First-principles data

magnesium titanium selenide (MgTi$_2$Se$_4$) (C2/m, No. 12) | r2SCAN meta-GGA | plasma frequency 0.95 eV | rms Fermi velocity 1.68 ×10⁵ m/s | resistivity times mean free path 107 ×10⁻¹⁶ Ω m² | lowest plasma frequency 0.68 eV | highest plasma frequency 1.20 eV | resistivity times mean free path along best axis 76.6 ×10⁻¹⁶ Ω m²
indium gallium yttrium nitride (In$_2$GaYN$_4$) (Amm2, No. 38) | PET-OMat-S (machine-learned potential) (remark: without LO-TO splitting) | highest zone-center phonon frequency 616 cm⁻¹